With PBE+U, we obtain for Ba4NbV6O16 (I-43m) (remark: another spin order may be lower) a total magnetic moment of 10.99 μB per formula unit.
Calculations on Cu2MnHfS4 (Pm) with r2SCAN+rVV10 yield a total magnetic moment of 0.00 μB per formula unit.
Calculations on CoCu (#221) with DFT (r2SCAN) (remark: another spin order may be lower) yield a total magnetic moment of 1.76 μB per formula unit.
With DFT (PBEsol), we obtain for SrMnCuP2 (#119) (remark: not the ground state) a total magnetic moment of 3.00 μB per formula unit.
With DFT (PBEsol), we obtain for VMnB4 (#47) a total magnetic moment of 0.00 μB per formula unit.
With DFT (PBEsol), we obtain for YbMg5Pd (Cmcm) a total magnetic moment of 0.00 μB per formula unit.
Calculations on Tb6ThSe8 (#63) with DFT (r2SCAN) (remark: 4f moments left out) yield a total magnetic moment of 0.00 μB per formula unit.
With DFT (PBE), we obtain for LiPt2Al4 (P4/mmm) a total magnetic moment of 0.00 μB per formula unit.
Calculations on Fe2CrI8 (Cm) with r2SCAN+U+rVV10 yield a total magnetic moment of 0.00 μB per formula unit.
With DFT (PBEsol), we obtain for Co3NiFe8 (#221) (remark: another spin order may be lower) a total magnetic moment of 26.89 μB per formula unit.
With r2SCAN+rVV10, we obtain for HfSeS (#216) a total magnetic moment of 0.00 μB per formula unit.
Calculations on AgPdSn2F11 (C2/m) with DFT (r2SCAN) yield a total magnetic moment of 0.00 μB per formula unit.
With mBEEF, we obtain for Sc2VAlO6 (#146) (remark: other calculations of this phase find no net moment) a total magnetic moment of 2.0 μB per formula unit.
With DFT (PBEsol), we obtain for Cs2RbFeF6 (#87) (remark: another spin order may be lower) a total magnetic moment of 5.0 μB per formula unit.
With DFT (r2SCAN), we obtain for Y4ZrSi (#57) (remark: the magnetic order is undecided) a total magnetic moment of 1.94 μB per formula unit.
With DFT (r2SCAN), we obtain for π-samarium borate (#15) (remark: 4f moments left out) a total magnetic moment of 0.00 μB per formula unit.
Calculations on CoNiZn2O4 (#12) with PBE+U yield a total magnetic moment of 0.00 μB per formula unit.
With PBE+D3(BJ), we obtain for O1-cobalt dioxide (#164) (remark: doubtful: the pseudopotential, basis or grid may have caused an error; other calculations of this phase find no net moment) a total magnetic moment of 0.89 μB per formula unit.
Calculations on NaNbTe2 (#194) with DFT (r2SCAN) yield a total magnetic moment of 0.00 μB per formula unit.
With HISS, we obtain for Nb3WCo2Ge3 (#38) (remark: another spin order may be lower) a total magnetic moment of 1.44 μB per formula unit.
Calculations on CePd2In (P63/mmc) with mBEEF yield a total magnetic moment of 1.05 μB per formula unit.
With DFT (r2SCAN), we obtain for K3PtC2 (P-31m) a total magnetic moment of 0.00 μB per formula unit.
Calculations on Sr3Bi4O13 (#160) with vdW-DF-cx (remark: the magnetic order is undecided) yield a total magnetic moment of 0.26 μB per formula unit.
Calculations on K2FeO4 (potassium ferrate) (#62) with r2SCAN+U (remark: the magnetic order is undecided) yield a total magnetic moment of 0.00 μB per formula unit.
With r2SCAN+U, we obtain for BaMoAsO6 (#149) a total magnetic moment of 0.00 μB per formula unit.
Calculations on ReTiS2Se2 (#156) with r2SCAN+rVV10 (remark: another spin order may be lower) yield a total magnetic moment of 0.90 μB per formula unit.
Calculations on L21 Co2MnSn with DFT (PBEsol) yield a total magnetic moment of 5.02 μB per formula unit.
Calculations on Sr5GdYAl(BO3)6 (#1) with DFT (r2SCAN) yield a total magnetic moment of 0.00 μB per formula unit.
Calculations on LiB3F10 (P1) with DFT (r2SCAN) yield a total magnetic moment of 0.00 μB per formula unit.
With DFT (r2SCAN), we obtain for LiPt3Be2 (#123) a total magnetic moment of 0.00 μB per formula unit.
With hybrid DFT (HSE06), we obtain for MnRh3Ga2 (#10) (remark: another spin order may be lower) a total magnetic moment of 4.80 μB per formula unit.
With DFT (r2SCAN), we obtain for K4MgCo3F12 (#5) (remark: another spin order may be lower) a total magnetic moment of 3.0 μB per formula unit.